DFT results

Q: What does DFT (r2SCAN) give for Nb2CoPd in P4/mmm?
A: The interband contribution to ε_2 at 3 eV is 17 and the interband contribution to ε_2 at 5 eV is 12.

Q: What does DFT (r2SCAN) give for Sc4GeCSb in Cmcm?
A: The interband contribution to ε_2 at 3 eV is 13 and the interband contribution to ε_2 at 5 eV is 8.3.

Q: What does r2SCAN+rVV10 give for GeSTe₂Y₄ in P2/m, #10?
A: The interband contribution to ε_2 at 3 eV is 7.1 and the interband contribution to ε_2 at 5 eV is 8.6.

Task: estimate the DFT (r2SCAN) result for Sr2PdAg2 in C2/m.
Answer: interband contribution to ε_2 at 3 eV 6.5 and interband contribution to ε_2 at 5 eV 2.6

Task: estimate the DFT (r2SCAN) result for Nb4B3C2 in Cmcm.
Answer: interband contribution to ε_2 at 0.5 eV 59, interband contribution to ε_2 at 0.75 eV 39, interband contribution to ε_2 at 1 eV 31, interband contribution to ε_2 at 1.25 eV 30, interband contribution to ε_2 at 1.5 eV 30 and interband contribution to ε_2 at 2 eV 36

Task: estimate the DFT (r2SCAN) result for B₇Nb₃V in Cmcm, #63.
Answer: interband contribution to ε_2 at 0.5 eV 130, interband contribution to ε_2 at 0.75 eV 78, interband contribution to ε_2 at 1 eV 57, interband contribution to ε_2 at 1.25 eV 40, interband contribution to ε_2 at 1.5 eV 28 and interband contribution to ε_2 at 2 eV 22

Task: estimate the DFT (r2SCAN) result for Au₄Ba₂BiZn₃ in P4̄m2, #115.
Answer: interband contribution to ε_2 at 3 eV 5.9 and interband contribution to ε_2 at 5 eV 6.1

Q: What does DFT (r2SCAN) give for Ge₃La₂Pd₄Y in P4̄m2, #115?
A: The interband contribution to ε_2 at 0.5 eV is 46, the interband contribution to ε_2 at 0.75 eV is 29, the interband contribution to ε_2 at 1 eV is 25, the interband contribution to ε_2 at 1.25 eV is 22, the interband contribution to ε_2 at 1.5 eV is 19 and the interband contribution to ε_2 at 2 eV is 12.

Q: What does DFT (r2SCAN) give for BaRh₂Sn₂ in Fddd, #70?
A: The interband contribution to ε_2 at 3 eV is 7.3 and the interband contribution to ε_2 at 5 eV is 7.0.

Task: estimate the DFT (r2SCAN) result for Ca2PtGe2Si in Fmmm.
Answer: interband contribution to ε_2 at 0.5 eV 37, interband contribution to ε_2 at 0.75 eV 30, interband contribution to ε_2 at 1 eV 17, interband contribution to ε_2 at 1.25 eV 8.6, interband contribution to ε_2 at 1.5 eV 7.9 and interband contribution to ε_2 at 2 eV 12

Q: What does DFT (r2SCAN) give for PtAgBi in F-43m?
A: The interband contribution to ε_2 at 0.5 eV is 14, the interband contribution to ε_2 at 0.75 eV is 17, the interband contribution to ε_2 at 1 eV is 32, the interband contribution to ε_2 at 1.25 eV is 27, the interband contribution to ε_2 at 1.5 eV is 15 and the interband contribution to ε_2 at 2 eV is 9.0.

Q: What does DFT (r2SCAN) give for Ga₅NbRh₆ in Immm, #71?
A: The interband contribution to ε_2 at 0.5 eV is 37, the interband contribution to ε_2 at 0.75 eV is 28, the interband contribution to ε_2 at 1 eV is 31, the interband contribution to ε_2 at 1.25 eV is 24, the interband contribution to ε_2 at 1.5 eV is 20 and the interband contribution to ε_2 at 2 eV is 22.